crystal; symmetry; functional; remark; result
GdB2C2; P4/mbm; PET-OMat-S (machine-learned potential); -; unit cell volume (Z = 2) 105.4 Å³
HfZrTiNi; I4/mmm; r2SCAN meta-GGA; -; cell volume (Z = 4) 285.2 Å³
Ti8HfVGe6; I-42m; GGA-PBEsol; -; volume of the unit cell (Z = 2) 501.0 Å³
CuBr; P63/mmc; r2SCAN+D4; -; "volume of the conventional unit cell 75.88 Å³; number of formula units Z 2"
zinc-blende ZnO; -; GGA-PBE; -; "unit cell volume 98.64 Å³; number of atoms in the cell 8; volume per atom 12.33 Å³"
δ-TiH2; Fm-3m; GGA-PBEsol; -; volume of the conventional unit cell (12 atoms) 83.80 Å³
NaBO2; P21; r2SCAN+rVV10; -; "volume of the unit cell 80.72 Å³; number of formula units Z 2"
Hf3TiNi2; Fd-3m; r2SCAN meta-GGA; -; "unit-cell volume 1629 Å³; number of atoms in the cell 96"
Co4NiSi10; Immm; r2SCAN meta-GGA; -; "cell volume V (Z = 2) 376.4 Å³; volume per atom 12.55 Å³"
Al2CS; I-42d; r2SCAN+rVV10; -; "volume of the unit cell 242.2 Å³; number of atoms in the cell 16"
ZrTiSi; P-62m; rev-vdW-DF2; -; "cell volume V 157.7 Å³; number of atoms in the cell 9"
Zn4OTe3; P-43m; r2SCAN meta-GGA; -; "unit cell volume 187.5 Å³; number of formula units Z 1"
Mg4ZnCd3In4; P-43m; r2SCAN meta-GGA; -; "cell volume V (12 atoms) 289.3 Å³; volume per atom 24.11 Å³"
LT-TiPtGe; -; rSCAN; -; volume of the unit cell (Z = 4) 210.0 Å³
CsGaBr4; Pnma; PBEsol+SOC; -; volume of the unit cell (24 atoms) 904.6 Å³
Rh3Ir; Pm-3m; GAM; -; "unit cell volume (4 atoms) 56.87 Å³; volume per atom 14.22 Å³"
Tm2Si2O7; C2/m; r2SCAN meta-GGA; -; cell volume (Z = 2) 276.1 Å³
LiOsO3; R-3c; GGA-PBEsol; -; "volume of the unit cell (hexagonal axes) 292.6 Å³; number of atoms in the cell 30"
Ti2W; I4/mmm; GGA-PBEsol; -; "conventional cell volume 96.37 Å³; number of formula units Z 2"
CsPd3PbSe2; R-3m; r2SCAN meta-GGA; -; "volume of the conventional unit cell (hexagonal axes) 617.0 Å³; number of atoms in the cell 21"
NaCl-type HfC; -; optB88-vdW; -; "volume of the conventional unit cell 100.4 Å³; number of formula units Z 4"
EuNi4Sb2; R-3m; GGA-PBEsol; -; cell volume V (hexagonal axes, Z = 3) 353.6 Å³
Zn3S2Se; P3m1; GGA-PBEsol; -; "unit cell volume 242.4 Å³; number of formula units Z 2"
LiAuGa2; Fm-3m; r2SCAN meta-GGA; -; "unit cell volume (16 atoms) 253.3 Å³; volume per atom 15.83 Å³"
Cu2ZnSiSe4; I-4; r2SCAN meta-GGA; -; volume of the conventional unit cell (Z = 2) 338.1 Å³
PbZn3Se4; P-43m; GGA-PBEsol; -; "unit-cell volume (8 atoms) 208.2 Å³; volume per atom 26.03 Å³"
Ta5ZnGe2; I4/mcm; r2SCAN meta-GGA; -; cell volume (32 atoms) 529.0 Å³
TiS3; P21/m; r2SCAN+rVV10; -; "unit cell volume 148.6 Å³; number of formula units Z 2"
Al2SiO5; Cmcm; HSE06 hybrid DFT; -; unit cell volume (32 atoms) 293.1 Å³
RbN3; P4/mmm; DFT-LDA; -; "unit cell volume 69.65 Å³; number of atoms in the cell 4"
MgNi2Pd9Te2; Pm; r2SCAN meta-GGA; -; "cell volume 222.5 Å³; number of formula units Z 1"
beta′-NbRu; -; PET-MAD-S 1.6 (machine-learned potential); doubtful: it relaxed to a cell whose proportions differ from the given one's by over 8%; "cell volume 31.78 Å³; number of atoms in the cell 2; volume per atom 15.89 Å³"